Calculated properties

Q: What does BEEF-vdW give for RaPtO3 (radium platinum oxide) (No. 186) (compare: elements)?
A: The formation energy in BEEF-vdW is -1.496 eV per atom and the spread of the formation energy over BEEF-vdW's ensemble is 0.214 eV per atom.